Computed values

PET-OMat-S (machine-learned potential) predicts that Al5Co4Ru in #123 has a unit cell volume of 120.3 Å³ and a number of atoms in the cell of 10.
DFT (LDA) predicts that wurtzite cadmium(II) telluride has a unit-cell volume of 130.4 Å³, a number of atoms in the cell of 4 and a volume per atom of 32.60 Å³.
DFT (LDA) gives Ru2NbTi in #225 a cell volume of 232.6 Å³ and a number of atoms in the cell of 16.
DFT-HSE06 gives Ba4WO7 in P21 a cell volume of 431.8 Å³ and a number of atoms in the cell of 24.
DFT-PBEsol gives Ba3SiS4O in R3m a volume of the conventional unit cell (hexagonal axes, Z = 3) of 738.4 Å³.
optB88-vdW gives LaRhSn3 in I4mm a unit-cell volume (Z = 2) of 254.9 Å³ and a volume per atom of 25.49 Å³.
DFT-r2SCAN predicts that PtLaSi3 in #107 has a unit-cell volume (Z = 2) of 183.8 Å³ and a volume per atom of 18.38 Å³.
DFT-r2SCAN gives HfMnCuS4 in #74 a unit cell volume of 533.7 Å³ and a number of formula units Z of 4.
MACE-MPA-0 (machine-learned potential) predicts that Zn4Mg3O7 in #160 has a cell volume V (hexagonal axes, 42 atoms) of 518.2 Å³.
OFR2 predicts that Ge4P5N3 in R3 has a cell volume V (hexagonal axes) of 504.8 Å³, a number of formula units Z of 3 and a volume per atom of 14.02 Å³.
DFT-r2SCAN gives As2P2S4 in #15 a volume of the unit cell of 843.8 Å³ and a number of atoms in the cell of 32.
DFT-PBEsol predicts that Ag2SiTe3 in #14 has a unit cell volume (24 atoms) of 668.8 Å³.
r2SCAN+rVV10 gives AuKH3 in #127 a unit cell volume (Z = 4) of 278.2 Å³.
r2SCAN+U predicts that SrMn3P4O14 in #14 has a unit cell volume (Z = 2) of 539.9 Å³.
DFT-r2SCAN predicts that InRb2CsCl4 in #10 has a unit cell volume of 295.6 Å³ and a number of atoms in the cell of 8.
MACE-MPA-0+D3(BJ) (machine-learned potential) gives HfAl2CaO6 in #123 a unit cell volume of 97.68 Å³ and a number of atoms in the cell of 10.
optB86b-vdW predicts that TeO2 in I-42d has a volume of the unit cell (24 atoms) of 348.7 Å³.
DFT-PBEsol gives Nb4AsP3 in #25 a volume of the unit cell of 127.5 Å³ and a number of formula units Z of 1.
DFT-HSE06 predicts that Rh2GeAs in #26 has a unit cell volume of 120.4 Å³, a number of formula units Z of 2 and a volume per atom of 15.06 Å³.
r2SCAN+U predicts that V12O29 in #12 has a cell volume of 997.1 Å³ and a number of formula units Z of 2.
DFT-HSE06 gives ordered Mg0.5Cd0.5GeAs2 in #82 a unit cell volume (16 atoms) of 400.0 Å³.
r2SCAN+rVV10 predicts that AcUZrS6 in P-31c has a cell volume V (Z = 2) of 487.4 Å³ and a volume per atom of 27.08 Å³.
optPBE-vdW predicts that 1T-NbS2 in P-3m1 has a unit cell volume (Z = 1) of 60.35 Å³ and a volume per atom of 20.12 Å³.
DFT-r2SCAN predicts that CrAl2Li3O6 in #12 has a unit-cell volume of 198.0 Å³, a number of formula units Z of 2 and a volume per atom of 8.250 Å³.
DFT-r2SCAN gives SnRh15Y16 in #225 a cell volume V (Z = 4) of 2606 Å³ and a volume per atom of 20.36 Å³.
DFT-PBEsol predicts that sulvanite-type copper tantalum sulfide has a unit-cell volume (Z = 1) of 161.7 Å³.
DFT-PBEsol predicts that Mo3B in #63 has a unit-cell volume of 204.5 Å³, a number of formula units Z of 4 and a volume per atom of 12.78 Å³.
DFT-PBEsol predicts that La3P2Te in #71 (remark: doubtful: it relaxed to a cell whose proportions differ from the given one's by over 8%) has a conventional cell volume of 343.2 Å³ and a number of formula units Z of 2.
DFT-r2SCAN gives Ga2In2Ti7B8 in #164 a unit cell volume of 231.4 Å³ and a number of formula units Z of 1.
DFT-r2SCAN gives HgAu5Cu2 in I4/mmm a conventional cell volume of 264.7 Å³, a number of atoms in the cell of 16 and a volume per atom of 16.54 Å³.
MACE-MPA-0 (machine-learned potential) predicts that GeSi3C3Sn in R3m has a volume of the conventional unit cell (hexagonal axes) of 341.2 Å³ and a number of atoms in the cell of 24.
DFT-PBE predicts that Co3RuGeSi3 in #146 has a conventional cell volume (hexagonal axes) of 286.5 Å³ and a number of atoms in the cell of 24.